Simulation summary

| crystal | space group | method | result |
|---|---|---|---|
| SrIn5 | P6/mmm | r²SCAN | unit cell volume 166.6 Å³; number of formula units Z 1; volume per atom 27.77 Å³ |
| RbFe2F6 | Imma | r²SCAN | volume of the unit cell (36 atoms) 560.9 Å³; volume per atom 15.58 Å³ |
| Mg3PtIn3 | P63/mmc | r²SCAN | unit-cell volume 296.0 Å³; number of atoms in the cell 14; volume per atom 21.14 Å³ |
| Y4Al5Zn | Amm2 | r²SCAN | cell volume (Z = 2) 446.5 Å³; volume per atom 22.32 Å³ |
| LiMn3S4 | I-42m | r²SCAN | unit cell volume 330.4 Å³; number of atoms in the cell 16; volume per atom 20.65 Å³ |
| PbYBiZrO6 | P2/c | r²SCAN+rVV10 | unit-cell volume (Z = 2) 301.4 Å³ |
| bcc Ag | - | LDA | cell volume V (2 atoms) 32.26 Å³ |
| C8H6I4 | P-1 | HSE06+D3(BJ) | conventional cell volume 293.4 Å³; number of formula units Z 1; volume per atom 16.30 Å³ |